DFT results

compound & space group & system & functional & result \\
\hline
MoPd9Ag2 & P4/mmm & - & BEEF-vdW & mean density of states in a window of roughly ±0.4 eV centred on EF 0.988 states/eV per atom \\
Co6Fe3Al2In & Immm & - & DFT (PBEsol) & mean density of states in a window of roughly ±0.4 eV centred on EF 0.496 states/eV per atom; spin polarization near EF -10.87 %; maximum local spin moment 2.784 μ_B \\
In3B4P4As3 & R3m & - & HSE06 hybrid DFT & mean density of states in a window of roughly ±0.4 eV centred on EF 0.208 states/eV per atom \\
TaPt4 & C2/m & neutral N in an interstitial position (N_i), 30-atom host supercell & r2SCAN meta-GGA & mean density of states in a window of roughly ±0.4 eV centred on EF 0.798 states/eV per atom \\
CoNi3Si4 & R3 & - & HSE06 hybrid DFT & mean density of states in a window of roughly ±0.4 eV centred on EF 0.185 states/eV per atom \\
C15 TiCo2 & Fd-3m & Mg substituting for Co, 1 in 16 & DFT (PBEsol) & mean density of states in a window of roughly ±0.4 eV centred on EF 1.387 states/eV per atom \\
Ti5Si & R32 & neutral Si-site vacancy (VSi), 24-atom host supercell & HSE06 hybrid DFT & mean density of states in a window of roughly ±0.4 eV centred on EF 0.590 states/eV per atom \\
FePtNi3 & Cm & - & DFT (PBEsol) & mean density of states in a window of roughly ±0.4 eV centred on EF 1.264 states/eV per atom; spin polarization near EF -54.63 %; maximum local spin moment 2.682 μ_B \\